DFT results

r2SCAN meta-GGA run on orthorhombic Ir2ZnSi (Cmcm) finished: EFG V_zz (Zn) = -3.40 ×10²¹ V/m², asymmetry parameter of the electric field gradient at Zn = 0.13, Zn quadrupolar coupling constant C_Q (absolute value) = 10.0 MHz, maximum zinc nuclear quadrupole resonance (NQR) frequency = 3.00 MHz, EFG V_zz (Si) = -4.03 ×10²¹ V/m², asymmetry parameter of the electric field gradient at Si = 0.46